crystal; symmetry; system; functional; electronic specific-heat coefficient γ [mJ/(mol K²)]
Ta3Ru3AgAl; Pmm2, no. 25; -; PBEsol+DMFT; 18.640
Co; P6/mmm; (0001) surface, 4.0 Å film; PBEsol+DMFT; 12.25
Ta4VFe; C2/m; -; PBEsol+DMFT; 15.036
PdAu2Sn4; R-3m, no. 166; -; PBEsol+DMFT; 6.566